Formula & Symmetry & Theory & Result \\
\hline
titanium vanadium carbide (TiV$_5$C$_6$) & #12 & DFT-r2SCAN & Ti 3d orbital occupancy per atom 2.8; V 3d orbital occupancy per atom 3.7; V 3d-band center vs. E$_F$ (occupied states) -3.76 eV; C 2p orbital occupancy per atom 3.3; C 2p-band center vs. E$_F$ (occupied states) -4.41 eV \\
intermetallic Y$_2$Pt$_9$Bi & #123 & DFT-r2SCAN & Bi 6p orbital occupancy per atom 2.9; Bi 6p-band center vs. E$_F$ (occupied states) -5.51 eV \\
Ba3Zn4In2 & C2/m & DFT-r2SCAN & Ba 5p orbital occupancy per atom 6.0; Ba 5p-band center vs. E$_F$ (occupied states) -13.95 eV; Zn 3d orbital occupancy per atom 10; Zn 3d-band center vs. E$_F$ (occupied states) -7.22 eV; In 5s orbital occupancy per atom 1.7; In 5s-band center vs. E$_F$ (occupied states) -5.19 eV \\
V4Mo3Cr2 & C2/m & DFT-r2SCAN & V 3d orbital occupancy per atom 3.9; V 3d-band center vs. E$_F$ (occupied states) -1.63 eV; Mo 4d orbital occupancy per atom 5.3; Mo 4d-band center vs. E$_F$ (occupied states) -2.43 eV; Cr 3d orbital occupancy per atom 5.2; Cr 3d-band center vs. E$_F$ (occupied states) -1.73 eV \\